Computed values

| crystal | method | isotropic shear modulus [GPa] | isotropic Young's modulus [GPa] | isotropic Poisson's ratio | elastic constant C11 [GPa] | elastic constant C12 [GPa] | elastic constant C13 [GPa] | experiment |
|---|---|---|---|---|---|---|---|---|
| FeAl$_2$O$_4$ spinel | PBE0 | 86.6 | 228 | 0.317 | 274 | 174 | 174 | shear modulus = 84.5 GPa (hercynite, spinel, single crystal, 298 K), Poisson's ratio = 0.324 (spinel, 298 K, Hill average from single-crystal constants, ultrasonic pulse), C11 = 266 GPa (hercynite, spinel, single crystal, 298 K), C12 = 182.5 GPa (hercynite, spinel, single crystal, 298 K) |